Q: What does MACE-MPA-0 (machine-learned potential) give for orthorhombic Fe1 Ge1 S1 Se1 [Pmc21, #26] (remark: not the ground state)?
A: The conventional cell volume (Z = 2) is 157.2 Å³ and the volume per atom is 19.65 Å³.

Q: What does DFT (r2SCAN) give for Sn9As6OS2 [Cm]?
A: The cell volume is 887.4 Å³ and the number of formula units Z is 2.

Q: What does DFT (r2SCAN) give for Cs3AgFeO4 [C2/c]?
A: The unit cell volume is 786.2 Å³ and the number of atoms in the cell is 36.

Q: What does MACE-MPA-0 (machine-learned potential) give for Ti2V4W3 [P-3m1]?
A: The unit cell volume is 135.0 Å³ and the number of atoms in the cell is 9.

Task: estimate the r2SCAN+D4 result for rhombohedral S3 Tm4 [R-3m, #166].
Answer: unit cell volume (hexagonal axes) 451.9 Å³ and number of formula units Z 3

Task: estimate the PET-MAD-S 1.6 (machine-learned potential) result for monoclinic Mg2 Pd2 Sc1 [C2/m, #12].
Answer: cell volume 176.3 Å³ and number of formula units Z 2

Q: What does DFT-PBE give for monoclinic Hf1 Nb1 O8 Si2 [P2, #3]?
A: The unit cell volume is 133.0 Å³, the number of formula units Z is 1 and the volume per atom is 11.08 Å³.

Task: estimate the DFT (r2SCAN) result for orthorhombic Ca1 Ni1 Si2 [Cmcm, #63].
Answer: cell volume (Z = 4) 266.7 Å³ and volume per atom 16.67 Å³

Task: estimate the DFT (r2SCAN) result for orthorhombic Pt1 Sc1 Sn1 [Pnma, #62].
Answer: unit-cell volume 238.4 Å³ and number of formula units Z 4

Q: What does hybrid DFT (HSE06) give for YAl2 [Fd-3m]?
A: The cell volume (24 atoms) is 486.3 Å³ and the volume per atom is 20.26 Å³.

Task: estimate the DFT-PBEsol result for MgCdSc8Zr2 [I4/mmm].
Answer: unit-cell volume 544.0 Å³ and number of formula units Z 2

Q: What does DFT (r2SCAN) give for orthorhombic O6 Sc1 Sn2 Ta1 [Amm2, #38]?
A: The volume of the conventional unit cell (Z = 2) is 276.8 Å³.

Q: What does optB86b-vdW give for β-gallium(III) selenide?
A: The cell volume V is 500.2 Å³ and the number of atoms in the cell is 20.

Q: What does DFT-PBEsol give for monoclinic C3 Si2 [Cm, #8]?
A: The conventional cell volume is 192.6 Å³ and the number of atoms in the cell is 20.

Q: What does DFT-PBEsol give for tetragonal Al2 In1 Rh1 [I-4m2, #119]?
A: The unit cell volume (Z = 2) is 127.4 Å³.

Q: What does DFT-PBEsol give for Sr3BPO3 [P63/mmc]?
A: The conventional cell volume is 298.1 Å³ and the number of atoms in the cell is 16.